formula  symmetry  theory  result
AlNi3Y2Ge4  P-4m2, no. 115  r²SCAN  C11 195 GPa; C12 58.3 GPa; C13 105 GPa; C33 177 GPa; C44 58.9 GPa; C66 54.8 GPa
LiSrFeF6  P21/c  r²SCAN+U  C11 107 GPa; C12 41.7 GPa; C13 43.4 GPa; C22 89.8 GPa; C23 38.9 GPa; C33 77.2 GPa